Crystal  Space group  Theory  Result
cubic AlZnCuAg  F4̄3m, no. 216  DFT-LDA  conventional cell volume (16 atoms) 218.6 Å³; volume per atom 13.66 Å³
hexagonal YRbSe₂  P6₃/mmc, no. 194  r2SCAN+rVV10  conventional cell volume 241.0 Å³; number of atoms in the cell 8
Zn3Be2O5  P21/c  r2SCAN meta-GGA  conventional cell volume 393.2 Å³; number of formula units Z 4
monoclinic IrSbTe  P2₁/c, no. 14  r2SCAN meta-GGA  conventional cell volume (12 atoms) 278.8 Å³
Ca2CdP2  Cmc21  r2SCAN+rVV10  conventional cell volume (20 atoms) 468.6 Å³; volume per atom 23.43 Å³
lithiowodginite (Ta₃LiO₈)  -  HSE06 hybrid DFT  conventional cell volume 551.5 Å³; number of atoms in the cell 48
orthorhombic Al₃Nb₂  Fdd2, no. 43  r2SCAN meta-GGA  conventional cell volume 650.4 Å³; number of atoms in the cell 40
S  P3121  PET-OMat-S (machine-learned potential)  conventional cell volume 103.4 Å³; number of atoms in the cell 3
hexagonal potassium iodate  P6₃, no. 173  vdW-DF3-opt2  conventional cell volume 212.6 Å³; number of formula units Z 2
monoclinic PbBaC₄N₄S₄  C2, no. 5  r2SCAN meta-GGA  conventional cell volume (28 atoms) 571.7 Å³
Hg4S3Te  Pmn21  Stillinger-Weber (force field)  conventional cell volume 432.4 Å³; number of atoms in the cell 16
orthorhombic ZnCu₅O₆  Amm2, no. 38  DFT (PBEsol)  conventional cell volume (24 atoms) 253.8 Å³
tuite (Ca₃P₂O₈)  -  DFT-LDA  conventional cell volume (hexagonal axes) 421.1 Å³; number of formula units Z 3; volume per atom 10.80 Å³
triclinic C₈H₆O₄S₂  P1̄, no. 2  r2SCAN+D4  conventional cell volume 220.4 Å³; number of atoms in the cell 20
tetragonal CuLaSi₃  I4mm, no. 107  r2SCAN meta-GGA  conventional cell volume (10 atoms) 177.7 Å³
tetragonal ScCaCF  P4/nmm, no. 129  r2SCAN meta-GGA  conventional cell volume 115.5 Å³; number of atoms in the cell 8; volume per atom 14.44 Å³